Computed values

Q: What does r²SCAN give for Tm2Pd2In (P4/mbm)?
A: The mean Tm Bader volume is 15.5 Å³, the mean Pd Bader volume is 23.8 Å³ and the mean In Bader volume is 26.3 Å³.

Q: What does r2SCAN+rVV10 give for Na3Y2USe6 (C2/m)?
A: The net magnetic moment μ is 0.25 μB/atom.

Q: What does r²SCAN give for Na2Y2HfSe6 (C2/m)?
A: The Eg (r2SCAN, no SOC) is 1.85 eV.

Task: estimate the r2SCAN+rVV10 result for Zr3IrCoNiAl3 (P-62m) (remark: doubtful: it includes the strain energy of another functional's geometry).
Answer: energy relative to the P-6 ordering 0.504 meV atom⁻¹